r²SCAN with the gap of HSE06, with independent particles run on FeOsAs₄ (space group P2/m) finished: film extinction coefficient at 365 nm = 1.38, real part of the film's complex refractive index at 365 nm = 4.83
r²SCAN+rVV10, with independent particles run on 1T-vanadium diselenide finished: film extinction coefficient at 365 nm = 1.83, real part of the film's complex refractive index at 365 nm = 3.07
r²SCAN+rVV10 with the gap of HSE06, with independent particles run on Sn₃Se₂S (space group Pnma) finished: film extinction coefficient at 365 nm = 2.25, real part of the film's complex refractive index at 365 nm = 3.52